Computed values

Q: What does r²SCAN+rVV10 give for La₄SnPSe₂ in P2/m, no. 10?
A: The ε2 at 3 eV excluding the intraband (Drude) term is 7.8 and the ε2 at 5 eV excluding the intraband (Drude) term is 7.6.